First-principles data

Q: What does r2SCAN give for SrNiCuGe₂ (I4̄m2)?
A: The ⟨q_Bader⟩(Sr) is 1.38 e, the ⟨q_Bader⟩(Ni) is -0.27 e, the ⟨q_Bader⟩(Cu) is -0.16 e and the ⟨q_Bader⟩(Ge) is -0.47 e.